Simulation summary

Al3InAs4 in Amm2 was studied in GLLB-SC, where its theoretical minimum direct energy gap equals 2.106 eV.
BiLiRb2 in Cmcm was studied in SCAN, where its E_f equals -0.5 eV atom⁻¹.